Hf5 Sn2 in Cmcm was studied in r2SCAN, where its volume of the unit cell equals 627.5 Å³ and its number of atoms in the cell equals 28. Hf1 Pt1 Si1 in Imm2 was studied in MACE-MPA-0 (machine-learned potential), where its volume of the unit cell (12 atoms) equals 201.2 Å³. Within GFN1-xTB (tight binding), CuAu-ordered InGaP2 in P-4m2 is found to have a volume of the unit cell of 96.26 Å³ and a number of formula units Z of 1. Ag2 Na1 S4 Sb1 in I4̄2m was studied in SevenNet-l3i5 (machine-learned potential), where its volume of the unit cell (16 atoms) equals 419.2 Å³. Within PBEsol, Ca2 K5 P3 in I4/mmm is found to have a volume of the unit cell of 609.5 Å³, a number of atoms in the cell of 20 and a volume per atom of 30.48 Å³. Within r2SCAN+U, Na2FeIrO6 in R3 is found to have a volume of the unit cell (hexagonal axes, 30 atoms) of 367.5 Å³. Within PBEsol, Nb1 O4 Y1 in Cmc2₁ is found to have a volume of the unit cell of 311.6 Å³, a number of formula units Z of 4 and a volume per atom of 12.98 Å³. Within PBEsol, YAlN2 in C2 is found to have a volume of the unit cell of 328.0 Å³ and a number of formula units Z of 6. Within r2SCAN+rVV10, Sr11Sb10 in Immm is found to have a volume of the unit cell of 2856 Å³ and a number of atoms in the cell of 84. Bi4 Ni3 O16 Zn3 in P2₁/c was studied in r2SCAN+U, where its volume of the unit cell (Z = 2) equals 649.5 Å³ and its volume per atom equals 12.49 Å³. Ce2 Hf1 N5 Ti1 in Cmc2₁ was studied in r2SCAN, where its volume of the unit cell equals 474.5 Å³ and its number of formula units Z equals 4. Within r2SCAN, Ba5B4TeO14 in P4/mnc is found to have a volume of the unit cell of 687.4 Å³ and a number of atoms in the cell of 48.